Simulation summary

crystal & space group & functional & calculated bandgap in the monolayer limit [eV] \\
\hline
Ba(OH)I·4H2O & P-1 & HSE06 hybrid DFT & 5.09 \\
GaSbTe3 & P21/m & HSE06 hybrid DFT & 0.67 \\
Ag2Te & P4212 & HSE06 hybrid DFT & 1.36 \\
Ni3(PO4)2·8H2O & C2/m & r²SCAN+U+rVV10 & 4.05 \\